Calculated properties

P3121 Se(10-10) on I-42d AgGaS2(110); r2SCAN+rVV10; work of separation: 0.24 J/m2; shortest nearest-neighbor distance across the interface: 2.75 Å; dipole potential step across the interface: -0.75 eV
P-6m2 WN(10-10) on P-31m BaSb2O6(11-20); r2SCAN+rVV10 (remark: this method failed a lab check: work of separation); work of separation: 1.99 J/m2
YMg(111)/Nb₂O₅(100) interface; r2SCAN+rVV10 (remark: this method failed a lab check: work of separation); work of separation: 4.50 J/m2
Hf(10-10)/IrGe(001) interface; r2SCAN+rVV10; work of separation: 4.23 J/m2; shortest nearest-neighbor distance across the interface: 2.51 Å; Φ(Hf) − Φ(IrGe): -0.783 eV
Pm-3m VTc(110) on P63/mmc Zr3Al3C5(0001); r2SCAN+rVV10; work of separation: 3.53 J/m2; shortest nearest-neighbor distance across the interface: 2.53 Å; Φ(VTc) − Φ(Zr₃Al₃C₅): 2.15 eV
hexagonal MoTe₂(0001)/TiO₂(100) [P4₂/mnm] interface; r2SCAN+rVV10; work of separation: 0.290 J/m2; shortest nearest-neighbor distance across the interface: 3.30 Å; dipole potential step across the interface: -0.537 eV
Pt(111)/MoN(11-20) interface, lattice match 2; r2SCAN+rVV10; work of separation: 3.87 J/m2; shortest nearest-neighbor distance across the interface: 2.09 Å; Φ(Pt) − Φ(MoN): 1.67 eV
C2/c VS4(11-1) on R-3m Cs2O(0001); r2SCAN+rVV10; work of separation: 0.309 J/m2; shortest nearest-neighbor distance across the interface: 3.36 Å; dipole potential step across the interface: 2.22 eV
XeF₂(101)/BaSnO₃(100) interface; r2SCAN+rVV10; work of separation: 0.624 J/m2; shortest nearest-neighbor distance across the interface: 2.23 Å; dipole potential step across the interface: -0.608 eV
Au(111)/AlP(111)B interface, lattice match 2; r2SCAN+rVV10 (remark: this method failed a lab check: work of separation); work of separation: 1.75 J/m2
Al(111)/Tl(0001) interface; r2SCAN+rVV10; work of separation: 1.12 J/m2; shortest nearest-neighbor distance across the interface: 2.91 Å; Φ(Al) − Φ(Tl): 0.41 eV
TaSe₃(10-1)/Ba₂ZnN₂(101) interface; r2SCAN+rVV10 (remark: this method failed a lab check: work of separation); work of separation: 0.67 J/m2